| formula | space group | theory | result |
|---|---|---|---|
| Rb2PmBiS4 | P2/m | r²SCAN+rVV10 | field gradient Vzz (Bi) 3.57 ×10²¹ V/m²; field gradient's asymmetry (Bi) 0.30; quadrupole coupling size (Bi) 36.5 MHz; highest NQR line (Bi) 6.03 MHz |
| CaAu2F12 | P-4m2 | r²SCAN+rVV10 | field gradient Vzz (Ca) -0.59 ×10²¹ V/m²; field gradient's asymmetry (Ca) 0.00; quadrupole coupling size (Ca) 0.578 MHz; highest NQR line (Ca) 0.124 MHz |
| Ba2MgSnS5 | #36 | r²SCAN+rVV10 | field gradient Vzz (Mg) 1.22 ×10²¹ V/m²; field gradient's asymmetry (Mg) 0.15; quadrupole coupling size (Mg) 5.87 MHz; highest NQR line (Mg) 1.75 MHz; field gradient Vzz (Sn) -6.52 ×10²¹ V/m²; field gradient's asymmetry (Sn) 0.81 |
| C6H8ClNO | #14 | r²SCAN+rVV10 | field gradient Vzz (O) 16.4 ×10²¹ V/m²; field gradient's asymmetry (O) 0.94; quadrupole coupling size (O) 10.2 MHz; highest NQR line (O) 2.71 MHz; field gradient Vzz (N) 2.13 ×10²¹ V/m²; field gradient's asymmetry (N) 0.17 |
| Y2MgCoO6 | #14 | r²SCAN+U | field gradient Vzz (Co) 14.5 ×10²¹ V/m²; field gradient's asymmetry (Co) 0.23; quadrupole coupling size (Co) 147 MHz; highest NQR line (Co) 31.4 MHz |
| Hf2Ni9Ge | #123 | r2SCAN | field gradient Vzz (Hf) 2.04 ×10²¹ V/m²; field gradient's asymmetry (Hf) 0.00; quadrupole coupling size (Hf) 166 MHz; highest NQR line (Hf) 35.6 MHz; field gradient Vzz (Ge) 0.39 ×10²¹ V/m²; field gradient's asymmetry (Ge) 0.00 |
| cubic Laves phase TbAl2 | - | r2SCAN | field gradient Vzz (Tb) 0.00 ×10²¹ V/m²; field gradient Vzz (Al) 1.22 ×10²¹ V/m²; field gradient's asymmetry (Al) 0.00; quadrupole coupling size (Al) 4.34 MHz; highest NQR line (Al) 1.30 MHz |
| NaCu4F8 | #12 | r²SCAN+U | field gradient Vzz (Na) -0.57 ×10²¹ V/m²; field gradient's asymmetry (Na) 0.05; quadrupole coupling size (Na) 1.42 MHz; highest NQR line (Na) 0.711 MHz |